| compound | symmetry | system | functional | remark | result |
|---|---|---|---|---|---|
| C15H12Br2N2O3 | Cc | Cl on O's site, site 4a at 0.22 0.09 0.71 | r2SCAN+rVV10 with HSE06 band edges | - | E_ZPL (hole capture, initial charge 0) 1.71 eV; lattice relaxation energy for hole capture by the 0 charge state 0.33 eV; ⟨ħω⟩ (h⁺ capture, initial q = 0) 151 meV; emission peak energy for radiative hole capture in charge state 0 1.38 eV; luminescence band width at room temperature for capture of a hole by the defect with charge 0 0.53 eV |
| aluminum nitride | F-43m, cubic | carbon at the nitrogen position | r2SCAN with HSE06 band edges | - | ZPL energy for electron capture by the 0 charge state 2.46 eV; lattice relaxation energy for electron capture by the 0 charge state 0.65 eV; average phonon energy for electron capture in charge state 0 81 meV; peak photon energy emitted if electron capture by the 0 charge state is radiative 1.81 eV |
| lithium orthoniobate | P2/c, monoclinic | niobium vacancy defect | r2SCAN with HSE06 band edges | further charges may be stable | E_ZPL (hole capture, initial charge -4) 3.06 eV; lattice relaxation energy for hole capture by the -4 charge state 2.10 eV; ⟨ħω⟩ (h⁺ capture, initial q = -4) 16 meV; lower bound on the HR factor for hole capture at charge -4 129.7; classical hole capture barrier (q = -4) 0.11 eV; emission peak energy for radiative hole capture in charge state -4 0.96 eV |
| Ge3N4 | P31c | P on N's site, site 6c at 0.0 0.68 0.04 | r2SCAN with HSE06 band edges | further charges may be stable | ZPL energy for electron capture by the +2 charge state 3.07 eV; lattice relaxation energy for electron capture by the +2 charge state 2.04 eV; average phonon energy for electron capture in charge state +2 36 meV; Huang–Rhys factor (lower bound) for electron capture in the +2 charge state 56.9; classical NMP barrier (e⁻ capture, initial charge state +2) 0.13 eV; peak photon energy emitted if electron capture by the +2 charge state is radiative 1.04 eV |
| Y2Ba3O6 | I4/mmm, tetragonal | potassium at the barium position, crystallographic site 4e, x/a = 0, y/b = 0, z/c = 0.18 | r2SCAN with HSE06 band edges | - | ZPL energy for electron capture by the 0 charge state 3.36 eV; lattice relaxation energy for electron capture by the 0 charge state 0.94 eV; average phonon energy for electron capture in charge state 0 42 meV; Huang–Rhys factor (lower bound) for electron capture in the 0 charge state 22.4; classical NMP barrier (e⁻ capture, initial charge state 0) 1.54 eV; peak photon energy emitted if electron capture by the 0 charge state is radiative 2.41 eV |
| ScY3O6 | Ia-3, cubic | zirconium at the scandium position | r2SCAN with HSE06 band edges | further charges may be stable | E_ZPL (hole capture, initial charge 0) 4.51 eV; lattice relaxation energy for hole capture by the 0 charge state 0.96 eV; ⟨ħω⟩ (h⁺ capture, initial q = 0) 64 meV; lower bound on the HR factor for hole capture at charge 0 15.0; classical hole capture barrier (q = 0) 3.26 eV; emission peak energy for radiative hole capture in charge state 0 3.55 eV |
| tetragonal SrSnO3 | I4/mcm | Sn on Sr's site | r2SCAN with HSE06 band edges | further charges may be stable | E_ZPL (hole capture, initial charge 0) 2.06 eV; lattice relaxation energy for hole capture by the 0 charge state 1.09 eV; ⟨ħω⟩ (h⁺ capture, initial q = 0) 42 meV; lower bound on the HR factor for hole capture at charge 0 26.2; classical hole capture barrier (q = 0) 0.22 eV; emission peak energy for radiative hole capture in charge state 0 0.98 eV |
| K2ZrSi3O9 | P63/m | Tm on K's site | r2SCAN with HSE06 band edges | further charges may be stable | E_ZPL (hole capture, initial charge +1) 5.12 eV; lattice relaxation energy for hole capture by the +1 charge state 1.13 eV; ⟨ħω⟩ (h⁺ capture, initial q = +1) 63 meV; lower bound on the HR factor for hole capture at charge +1 17.9; classical hole capture barrier (q = +1) 3.51 eV; emission peak energy for radiative hole capture in charge state +1 3.99 eV |